{"compound": "MgCoMnF6", "space_group": "Cmmm", "method": "r²SCAN+U", "density [g/cm³]": 3.90, "energy above competing phases [meV/atom]": 8}
{"compound": "fluorite-type strontium difluoride", "system": "ε_biax = -1.5% in the (110) plane", "method": "HSE06@PBE", "theoretical band gap [eV]": 9.17}
{"compound": "CsHgI3", "space_group": "Pmm2", "method": "r²SCAN+rVV10", "net moment [μB per atom]": 0.00}
{"compound": "FeGeF8", "space_group": "C2/m", "method": "r²SCAN+U", "density [g/cm³]": 3.48}
{"compound": "NaAgO2", "space_group": "C2/c", "method": "DFT-r2SCAN", "energy of formation [eV per atom]": -0.73}
{"compound": "lead metatantalate", "space_group": "P-31m", "method": "HSE06@PBE", "theoretical band gap [eV]": 3.98}
{"compound": "rock-salt strontium monoselenide", "system": "+0.75% uniaxial deformation along [001]", "method": "PET-OMAD-S (machine-learned potential)", "energy relative to the unstrained cell [meV/atom]": 0.474, "uniaxial stress, positive in tension [GPa]": 0.677}
{"compound": "BaMn2UO6", "space_group": "Fm-3m", "method": "r²SCAN+U", "density [g/cm³]": 5.34, "states at Fermi level [per eV per atom]": 0.26}
{"compound": "Cs4CuCl3F2", "space_group": "I4/mcm", "method": "the learned potential PET-MAD, at its own relaxed structure and not DFT's", "volume, as a learned potential alone relaxes it [Å³ per atom]": 35.76, "formation energy, as a learned potential alone relaxes it [eV per atom]": -2.026, "energy above rivals, as a learned potential alone relaxes it [meV per atom]": 201}
{"compound": "zirconium monoarsenide", "space_group": "Fm-3m", "method": "r²SCAN with the coupling to phonons", "Sommerfeld coefficient γ in r2SCAN [mJ/(mol K²)]": 4.57}
{"compound": "paralaurionite (lead chloride hydroxide)", "experiment": "density 6.05 g/cm³ (paralaurionite, 288 K)", "method": "rev-vdW-DF2", "density [g/cm³]": 6.10, "energy above competing phases [meV/atom]": -23}
{"compound": "LiBaBi", "space_group": "P63/mmc", "method": "DFT-PBEsol", "remark": "without LO-TO splitting", "top optical phonon [cm⁻¹]": 319}
{"compound": "rock-salt tantalum(IV) carbide", "system": "at p = 6 GPa", "method": "revTPSS", "theoretical band gap [eV]": 0.00}
{"compound": "2H-CuYO2", "space_group": "P63/mmc", "method": "r²SCANh", "theoretical smallest direct gap [eV]": 4.011}
{"compound": "IrPt2B2", "space_group": "R3m", "method": "DFT-r2SCAN", "volume [Å³ per atom]": 12.0}
{"compound": "1T-PtSe2", "space_group": "P-3m1", "system": "sheet, 1 layer", "method": "DFT (LDA)", "remark": "doubtful: it includes the strain energy of another functional's geometry", "cleavage energy [J/m²]": 0.48}